C7H14ClN10O6Pr in No. 2
functional: r2SCAN+rVV10
electron effective mass at 5° from [10−1]: 7.5 m0
electron effective mass at 12° from [110]: 32 m0

lanthanum tantalum sulfide (LaTaS4) in No. 141
functional: r2SCAN+rVV10
average Bader charge of La: 1.98 e
average Bader charge of Ta: 2.11 e
average Bader charge of S: -1.02 e

ZnSnF6 in R-3, F vacancy
functional: r2SCAN with HSE06 band edges
(0/+1) level relative to the valence band maximum: 4.61 eV
(0/+1) level's depth below the conduction band minimum: 1.75 eV
(-1/0) level relative to the valence band maximum: 4.91 eV
(-1/0) level's depth below the conduction band minimum: 1.45 eV

scheelite-type calcium tungstate
functional: PBE
ΔH_f: -2.66 eV per atom
experiment: formation enthalpy -2.8418 eV/atom (single crystal, 298 K)

C17H15BrN2O2 in P-1
functional: r2SCAN+SOC
spin splitting of the valence band: 0.00 meV
linear spin-splitting coefficient for holes: 0.00 eV Å
SOC-induced conduction-band spin splitting: 0.00 meV
spin-splitting coefficient α_CB: 0.00 eV Å

potassium uranium hafnium nitride (K2UHfN4) in No. 10
functional: r2SCAN shifted to the HSE06 gap
calculated absorption edge offset above E_g: 0.43 eV
direct absorption edge (α = 10 μm⁻¹): 3.10 eV
direct-transition absorption coefficient α(589 nm): 0.00 per μm
ideal solar cell efficiency for a 0.5 μm thick absorber with direct absorption only: 8.5 %

YMgAuZn intermetallic in No. 216
functional: r²SCAN
d_NN(Mg–Au): 2.96 Å
d_NN(Y–Au): 2.96 Å
d_NN(Y–Zn): 2.96 Å

TiRuIrGa in F-43m, 193Ir Mössbauer spectrum
functional: r²SCAN
Ir isomer shift relative to Ir metal: -0.01 mm/s
quadrupole splitting (QS) at the Ir site: 0.00 mm/s

ordered Na2AgP0.5Sb0.5 in No. 38
functional: PBEsol
bulk modulus B: 30 GPa

cubic SrO(100) deposited on hexagonal CuI(11-20)
functional: r2SCAN+rVV10 with HSE06 band edges
VBO (SrO − CuI): -1.45 eV
CBO (SrO − CuI): 0.727 eV

CaGe in Cmcm
functional: r²SCAN
ε′(633 nm): 13
imaginary part of the dielectric function at 633 nm: 6.9

Co3Ag in Pmmn
functional: PBEsol
net magnetic moment μ: 1.28 Bohr magnetons per atom

La2NiCu3Ge4 in P-4m2
functional: r²SCAN
CIE 1976 lightness: 76
CIE a*: 0.00
b* coordinate in CIELAB colour space: 2
chroma C*: 2

Ti3Sn intermetallic in No. 221, +1% [111] uniaxial strain, lateral dimensions fixed
functional: r²SCAN
remark: doubtful
mean Fermi velocity ⟨v_F⟩: 1.874 10⁵ m/s

molybdenum ruthenium aluminum boride (Mo2Ru5AlB2) in No. 127
functional: r²SCAN
mean Mo Bader volume: 13.3 Å3
mean Ru Bader volume: 15.8 Å3
mean Al Bader volume: 4.8 Å3
mean B Bader volume: 6.6 Å3

lithium oxide (LiO8) in No. 12
functional: HSE06+D3(BJ)
ΔH_f: 0.07 eV per atom

OsBaTeO6 in No. 149, Mössbauer hyperfine parameters of 189Os
functional: r²SCAN
Os isomer shift relative to a ¹⁸⁹Ir source: 0.67 mm/s

MoRh6Pd intermetallic in No. 123
functional: r²SCAN
interband imaginary permittivity ε″ at 3 eV: 22
interband imaginary permittivity ε″ at 5 eV: 5.0

ordered In0.4Al0.6As0.6P0.4 in No. 44
functional: r²SCAN
remark: without LO-TO splitting
highest phonon wavenumber at q = 0 (without LO–TO splitting): 419 cm⁻¹

ZnSiBi2 in I-42d, (001) surface
functional: r2SCAN+rVV10
E_surf: 0.64 J/m2

CaFe2O4-type Dy2BaS4
functional: r2SCAN+rVV10
specific heat capacity at constant volume c_V (T = 298 K): 0.276 J g⁻¹ K⁻¹

strontium lanthanum gallium oxide (Sr2LaGaO5) in No. 69, point defect N_O, Wyckoff site 16m, x = 0, y = 0.15, z = 0.15
functional: r2SCAN with HSE06 band edges
zero-phonon line for electron capture in charge state 0: 3.58 eV

Cs3Y2NpTe6 in C2/m
functional: r2SCAN+rVV10 shifted to the HSE06 gap
calculated absorption edge offset above E_g: 0.28 eV
direct absorption edge (α = 10 μm⁻¹): 3.13 eV
direct-transition absorption coefficient α(589 nm): 0.99 per μm
ideal solar cell efficiency for a 0.5 μm thick absorber with direct absorption only: 18.4 %

mercury tin sulfide (HgSnS) in No. 11
functional: r2SCAN+rVV10
d_NN(Sn–S): 2.62 Å
shortest Hg–Hg distance: 3.05 Å